Simulation summary

## KNaNbOF5 in Pna21
r2SCAN results
lattice vibrational free energy at 50 K: 50 meV/atom
lattice vibrational free energy at 100 K: 47 meV/atom
lattice vibrational free energy at 200 K: 32 meV/atom
lattice vibrational free energy at 298 K: 8 meV/atom
lattice vibrational free energy at 600 K: -105 meV/atom
lattice vibrational free energy at 1000 K: -311 meV/atom